Simulation summary

According to PBEsol, Al1 La1 O6 Sc1 Y1 in R3 has a conventional cell volume (hexagonal axes) of 368.0 Å³ and a number of atoms in the cell of 30.